Calculated properties

B2Tc2Th (Fddd, orthorhombic); r²SCAN; unit cell volume 613.2 Å³; number of formula units Z 8; volume per atom 15.33 Å³